First-principles data

| compound | space group | method | remark | result |
|---|---|---|---|---|
| Cd₃Sc₂Ge₃O₁₂ garnet | - | r2SCAN | - | E_above_hull 0.0 meV per atom; cohesive energy of the solid 5.08 eV per atom; density 5.73 g/cc |
| BaCuAs₂O₇ | P2₁/c, No. 14 | r2SCAN | - | E_above_hull 0.0 meV per atom; cohesive energy of the solid 4.60 eV per atom; density 4.79 g/cc |
| LiPuF4 | I41/a | r²SCAN+U | - | E_above_hull 47 meV per atom; density 6.84 g/cc |
| KDyW₂O₈ | C2/c, No. 15 | r2SCAN | 4f levels left out | E_above_hull 0.0 meV per atom; density 7.36 g/cc; energy of formation including the spin-orbit interaction -2.768 eV per atom |